{"formula": "orthorhombic Sc₃SbTe₂", "sg": "Immm", "xc": "r2SCAN+rVV10", "electrons per atom (filled shells, Te 5s)": 1.7, "band centre from the Fermi level (filled shells, Te 5s) [eV]": -12.83, "electrons per atom (filled shells, Te 5p)": 4.7, "band centre from the Fermi level (filled shells, Te 5p) [eV]": -4.51}